Computed values

According to DFT-PBEsol, Be6P2BiAs [Fmm2] has a unit cell volume of 595.4 Å³ and a number of atoms in the cell of 40.